When Na2LaBiSe4 (P2/m) is calculated with r2SCAN+rVV10, the hull distance is 4 meV per atom, the cohesive energy per atom is 3.91 eV per atom, the density is 5.41 g/cm3 and the DFT+SOC formation energy is -1.393 eV per atom.

We ran r2SCAN on GdYb3V4O16 (C222) and found that its hull distance is 0.0 meV per atom, its cohesive energy per atom is 6.21 eV per atom, its density is 6.01 g/cm3 and its DFT+SOC formation energy is -3.132 eV per atom.